## VTcF6 [R-3]
HSE results
unit-cell volume (hexagonal axes): 355.7 Å³
number of atoms in the cell: 24
volume per atom: 14.82 Å³

## CuTa₃O₈ [Pmmn]
SevenNet-l3i5 (machine-learned potential) results
unit-cell volume: 328.9 Å³
number of formula units Z: 2